[r2SCAN, quasi-harmonic to first order, at constant pressure, with the electrons' part, if any] YBCO (Ba2YCu3O7): CP (r²SCAN, T = 300 K) = 286 J/(mol K); vs measured: heat capacity = 287 J/(mol K) (ceramic, 297 K, 86% dense)
[PET-MAD, harmonic, on a structure that the potential relaxed and DFT didn't] La2YRhO6 (C2/c): edge ratio ν_high/ν_low of the lowest-lying vibrational band gap predicted by an ML potential (1 for a gapless spectrum) = 1, EZP (ML potential) = 54.5 meV atom⁻¹, vibrational contribution to the entropy at T = 298 K (ML potential) = 230 J/(mol K)
[r2SCAN, harmonic, at constant volume] Ba2IrO3 (Immm): lattice specific heat at 298 K in the harmonic approximation (r2SCAN) = 129.6 J/(mol K)
[r²SCAN] CaLa₆Y (No. 123): energy above the hull (EAH) = 12 meV atom⁻¹, cohesion energy = 3.71 eV per atom, density of states at the Fermi energy = 0.70 per eV per atom, unrenormalised electronic heat capacity coefficient = 13.12 mJ/(mol K²), density = 5.14 g cm⁻³
[r²SCAN] Co₃La₂Si₅ (No. 72): energy above the hull (EAH) = 40 meV atom⁻¹, cohesion energy = 5.16 eV per atom, density of states at the Fermi energy = 0.52 per eV per atom, unrenormalised electronic heat capacity coefficient = 12.3 mJ/(mol K²), density = 6.12 g cm⁻³
[r²SCAN] BiIr₂Mg₈ (No. 8): energy above the hull (EAH) = 106 meV atom⁻¹, cohesion energy = 2.97 eV per atom, density of states at the Fermi energy = 0.32 per eV per atom, unrenormalised electronic heat capacity coefficient = 8.2 mJ/(mol K²), density = 6.01 g cm⁻³, formation energy E_f calculated with spin–orbit coupling (SOC) = -0.210 eV per atom
[PBEsol+DMFT] Rh3PO7 (R3m): coefficient of the T-linear term in the electronic heat capacity = 25.46 mJ/(mol K²)
[r²SCAN] half-Heusler PdSbTi: energy above the hull (EAH) = 82 meV atom⁻¹, cohesion energy = 4.34 eV per atom, density of states at the Fermi energy = 0.74 per eV per atom, unrenormalised electronic heat capacity coefficient = 5.25 mJ/(mol K²), density = 7.60 g cm⁻³, formation energy E_f calculated with spin–orbit coupling (SOC) = -0.559 eV per atom
[r²SCAN] BiO₈OsY₂ (No. 65): energy above the hull (EAH) = 73 meV atom⁻¹, cohesion energy = 5.68 eV per atom, density of states at the Fermi energy = 0.35 per eV per atom, unrenormalised electronic heat capacity coefficient = 10.0 mJ/(mol K²), density = 6.97 g cm⁻³, formation energy E_f calculated with spin–orbit coupling (SOC) = -2.198 eV per atom
[r²SCAN] CuScS2 (Pnma): constant-volume heat capacity (Cv, 50 K) = 22.8 J/(mol K), constant-volume heat capacity (Cv, 100 K) = 52.8 J/(mol K), constant-volume heat capacity (Cv, 200 K) = 81.6 J/(mol K), constant-volume heat capacity (Cv, 298 K) = 90.8 J/(mol K), constant-volume heat capacity (Cv, 600 K) = 97.6 J/(mol K), constant-volume heat capacity (Cv, 1000 K) = 98.8 J/(mol K)
[r2SCAN, quasi-harmonic to first order, at constant pressure, with the electrons' part, if any] scheelite-type GeHfO₄: CP (r²SCAN, T = 300 K) = 108.0 J/(mol K)
[r²SCAN] AlMn₄V₃ (No. 47): cohesion energy = 4.10 eV per atom, density of states at the Fermi energy = 0.35 per eV per atom, unrenormalised electronic heat capacity coefficient = 6.64 mJ/(mol K²), density = 6.12 g cm⁻³
[r2SCAN+rVV10] AsCu₂K₄Sb (No. 38): entropy of lattice vibrations at 50 K = 60.0 J/(mol K), entropy of lattice vibrations at 100 K = 150.4 J/(mol K), entropy of lattice vibrations at 200 K = 272.0 J/(mol K), entropy of lattice vibrations at 298 K = 348.0 J/(mol K), entropy of lattice vibrations at 600 K = 485.6 J/(mol K), entropy of lattice vibrations at 1000 K = 587.2 J/(mol K)
[r²SCAN] AgCuO₄Sr₂ (No. 123): constant-volume heat capacity (Cv, 50 K) = 36.8 J/(mol K), constant-volume heat capacity (Cv, 100 K) = 93.6 J/(mol K), constant-volume heat capacity (Cv, 200 K) = 152.0 J/(mol K), constant-volume heat capacity (Cv, 298 K) = 173.6 J/(mol K), constant-volume heat capacity (Cv, 600 K) = 192.0 J/(mol K), constant-volume heat capacity (Cv, 1000 K) = 196.8 J/(mol K)
[GGA-PBEsol] half-Heusler LuNiSb, at p = 2 GPa: lowest zone-center optical phonon frequency (negative if imaginary) = 166.2 cm-1, coefficient of linear expansion at 300 K averaged over the three principal axes = 9.434 ppm/°C, mode-averaged Grüneisen parameter at T = 300 K = 1.615, heat capacity at 300 K under constant pressure = 72.36 J/(mol K), entropy S at T = 298.15 K = 104.94 J/(mol K)
[r²SCAN] a-Ni₅₀Ti₂₈N₂₂ (remark: a learned potential made the glass; the alloy has partly unmixed; some cells are partly ordered): DOS at EF = 0.69 per eV per atom, bare Sommerfeld coefficient = 1.9 ×10⁻⁴ k_B/K per atom
[r²SCAN] AgLa₆Sn (No. 139): energy above the hull (EAH) = 60 meV atom⁻¹, cohesion energy = 4.00 eV per atom, density of states at the Fermi energy = 0.76 per eV per atom, unrenormalised electronic heat capacity coefficient = 14.32 mJ/(mol K²), density = 6.75 g cm⁻³, formation energy E_f calculated with spin–orbit coupling (SOC) = -0.285 eV per atom
[r²SCAN] V4W2Ga3C3 (C2/c): energy above the hull (EAH) = 34 meV atom⁻¹, cohesion energy = 5.89 eV per atom, density of states at the Fermi energy = 0.48 per eV per atom, unrenormalised electronic heat capacity coefficient = 13.7 mJ/(mol K²), density = 9.23 g cm⁻³, formation energy E_f calculated with spin–orbit coupling (SOC) = -0.388 eV per atom
[a learned potential, harmonic, at constant volume, on a structure that the potential relaxed and DFT didn't] AgCuHgS₄Sn (No. 82): lattice specific heat Cv at 298 K (harmonic phonons, ML potential) = 183.2 J/(mol K)
[PBEsol+DMFT] O₆Ru₂Sr (No. 162): coefficient of the T-linear term in the electronic heat capacity = 9.765 mJ/(mol K²)
[r2SCAN+rVV10] CLa₉O₄Sb₅ (No. 85): energy above the hull (EAH) = 12 meV atom⁻¹, cohesion energy = 5.92 eV per atom, density of states at the Fermi energy = 0.11 per eV per atom, unrenormalised electronic heat capacity coefficient = 4.8 mJ/(mol K²), density = 6.16 g cm⁻³, formation energy E_f calculated with spin–orbit coupling (SOC) = -2.178 eV per atom
[r²SCAN] HfSiP (P4/nmm): energy above the hull (EAH) = 139 meV atom⁻¹, cohesion energy = 5.62 eV per atom, density of states at the Fermi energy = 0.29 per eV per atom, unrenormalised electronic heat capacity coefficient = 2.04 mJ/(mol K²), density = 7.88 g cm⁻³, formation energy E_f calculated with spin–orbit coupling (SOC) = -0.817 eV per atom
[r²SCAN] Sc2Mn17 (P1): energy above the hull (EAH) = 57 meV atom⁻¹, cohesion energy = 3.31 eV per atom, density of states at the Fermi energy = 0.55 per eV per atom, unrenormalised electronic heat capacity coefficient = 24.7 mJ/(mol K²), density = 5.73 g cm⁻³
[PBEsol+DMFT] FeGeSm (No. 129): coefficient of the T-linear term in the electronic heat capacity = 9.924 mJ/(mol K²)
[r²SCAN] Sc3Ru3GeAs2 (P-62m): energy above the hull (EAH) = 0.0 meV atom⁻¹, cohesion energy = 5.56 eV per atom, density of states at the Fermi energy = 0.27 per eV per atom, unrenormalised electronic heat capacity coefficient = 5.85 mJ/(mol K²), density = 7.55 g cm⁻³
[r2SCAN+U] FeO₆Sr₂Zr (No. 225): energy above the hull (EAH) = 53 meV atom⁻¹, density of states at the Fermi energy = 0.13 per eV per atom, unrenormalised electronic heat capacity coefficient = 3.1 mJ/(mol K²), density = 5.45 g cm⁻³
[PBEsol+DMFT] 1T-NbTe₂: coefficient of the T-linear term in the electronic heat capacity = 5.934 mJ/(mol K²); vs measured: NbTe2 (C2/m): Sommerfeld coefficient = 3 mJ/(mol K²)
[PBEsol+DMFT] Ta2Mo (P4/nmm): coefficient of the T-linear term in the electronic heat capacity = 6.522 mJ/(mol K²)
[r2SCAN, harmonic] RuZn₅ (No. 71), element: Zn: high-to-low edge ratio of the lowest-lying vibrational band gap at the r2SCAN level (1 if no gap opens) = 1, zero-point energy (r2SCAN) = 28.2 meV atom⁻¹, r2SCAN vibrational entropy at 298 K = 213.0 J/(mol K), zinc phonon band centre ωav (r2SCAN) = 153 cm-1, ⟨F⟩_Zn (r²SCAN) = 105 N/m, 1D u_rms(Zn) at 0 K (r2SCAN) = 0.0456 Å
[r2SCAN+rVV10] PbTe₃ (No. 139): energy above the hull (EAH) = 101 meV atom⁻¹, cohesion energy = 2.80 eV per atom, density of states at the Fermi energy = 0.40 per eV per atom, unrenormalised electronic heat capacity coefficient = 3.80 mJ/(mol K²), density = 7.44 g cm⁻³, formation energy E_f calculated with spin–orbit coupling (SOC) = -0.115 eV per atom
[r²SCAN] In₂LaSc₂ (No. 127): energy above the hull (EAH) = 80 meV atom⁻¹, cohesion energy = 3.83 eV per atom, density of states at the Fermi energy = 0.86 per eV per atom, unrenormalised electronic heat capacity coefficient = 10.10 mJ/(mol K²), density = 6.00 g cm⁻³
[r²SCAN] Co₅P₃Yb (No. 62): energy above the hull (EAH) = 0.0 meV atom⁻¹, cohesion energy = 4.71 eV per atom, density of states at the Fermi energy = 0.58 per eV per atom, unrenormalised electronic heat capacity coefficient = 12.24 mJ/(mol K²), density = 8.71 g cm⁻³, formation energy E_f calculated with spin–orbit coupling (SOC) = -0.741 eV per atom